Computed values

HfTi$_2$CN$_2$ [Imm2]; SevenNet-0 (machine-learned potential); volume of the unit cell (Z = 2) 127.2 Å³; volume per atom 10.60 Å³
Ta$_4$HfCN$_4$ [R3m]; r2SCAN; cell volume V (hexagonal axes, 30 atoms) 328.9 Å³; volume per atom 10.96 Å³
rock-salt ZnO [Fm-3m]; PBEsol; cell volume 78.08 Å³; number of atoms in the cell 8
AlBeCuSi$_2$S$_7$ [P6$_1$]; r2SCAN; conventional cell volume (Z = 6) 1540 Å³; volume per atom 21.39 Å³
Cd$_2$PbS$_3$ [Imm2]; PBE; cell volume 354.9 Å³; number of formula units Z 2
OsTc$_2$Ta$_2$Zr [Pmma]; r2SCAN; unit cell volume (12 atoms) 197.5 Å³; volume per atom 16.46 Å³
AlLa$_2$Si [P2$_1$/m]; PET-MAD-S 1.6 (machine-learned potential); conventional cell volume 219.9 Å³; number of atoms in the cell 8; volume per atom 27.49 Å³
Nb$_3$Ta$_3$C$_2$N$_4$ [Pm]; PET-OMat-S (machine-learned potential); unit cell volume (12 atoms) 142.2 Å³
TaW$_3$S$_5$Se$_3$ [P3m1]; rev-vdW-DF2; unit cell volume 231.2 Å³; number of atoms in the cell 12
RhNaRbF$_6$ [P312]; PBEsol; volume of the conventional unit cell (9 atoms) 163.8 Å³
Ga$_3$P$_2$Sb [P$\bar{4}$m2]; HSE06; unit cell volume (Z = 2) 276.0 Å³
CsBH$_2$F$_2$ [P1]; PBEsol; cell volume 205.1 Å³; number of atoms in the cell 12
MgAg6Zn [P4/mmm]; LDA; cell volume V 126.9 Å³; number of atoms in the cell 8
Hf4TaN5 [I4/mmm]; PBE; volume of the unit cell (Z = 2) 229.5 Å³
HfNbTi2O8 [Cmm2]; MACE-MPA-0 (machine-learned potential); volume of the unit cell 281.5 Å³; number of formula units Z 2; volume per atom 11.73 Å³
RbAgPbF6 [P312]; AM05; volume of the conventional unit cell (9 atoms) 190.7 Å³; volume per atom 21.19 Å³
D022 titanium trialuminide; PBE; volume of the unit cell (Z = 2) 127.4 Å³
Hf4CN3 [I4/mmm]; PBEsol; cell volume V (16 atoms) 184.7 Å³
CaO3 [Aea2]; r2SCAN; cell volume V (16 atoms) 192.8 Å³
Hg$_5$Se$_2$Te$_3$ [R3m]; Stillinger-Weber (force field); cell volume (hexagonal axes) 941.9 Å³; number of atoms in the cell 30
SnAs$_2$P$_2$I$_2$ [R3m]; PBE+D3(BJ); cell volume (hexagonal axes, 21 atoms) 517.5 Å³; volume per atom 24.64 Å³
Ti$_4$Bi$_2$NaKO$_{12}$ [Amm2]; HSE06; cell volume (40 atoms) 524.0 Å³
RuVO$_4$ [Cmmm]; PBE; unit cell volume 122.9 Å³; number of formula units Z 2
Ni$_6$Rh$_2$Mn [C2/m]; r2SCAN (remark: doubtful); volume of the conventional unit cell 210.8 Å³; number of formula units Z 2
Ru5Al3 [Im-3m]; r2SCAN; cell volume V 217.0 Å³; number of atoms in the cell 16
Ga$_3$La$_2$C [Imm2]; MS0; unit cell volume 244.1 Å³; number of formula units Z 2; volume per atom 20.34 Å³
Co$_2$ZrB$_2$ [I4/mmm]; r2SCAN; conventional cell volume (Z = 2) 102.1 Å³
Zn$_2$SSe [R$\bar{3}$m]; PBE; cell volume V (hexagonal axes, 12 atoms) 214.8 Å³
La15Cu16SnO48 [P1]; r2SCAN+U; unit cell volume 925.6 Å³; number of atoms in the cell 80; volume per atom 11.57 Å³
lithium metagermanate (Li$_2$GeO$_3$) [P2$_1$/c]; r2SCAN; conventional cell volume (Z = 4) 256.8 Å³; volume per atom 10.70 Å³
cubic perovskite SrNbO3 [Pm-3m]; PET-OMAD-S (machine-learned potential); cell volume 64.97 Å³; number of formula units Z 1; volume per atom 12.99 Å³
Cs$_4$Te$_3$Se [Pbam]; r2SCAN+rVV10; unit-cell volume 1344 Å³; number of formula units Z 4